First-principles data

## Ba3InFeO6 (space group R-3c)
PBE+U results
conventional cell volume (hexagonal axes, 66 atoms): 1071 Å³